First-principles data

formula & space group & system & functional & reflectance difference between polarizations at 1100 nm [points] \\
\hline
HgTaS2 & Aem2 & wavelength: 1100, thickness: 10 & r²SCAN & 65 \\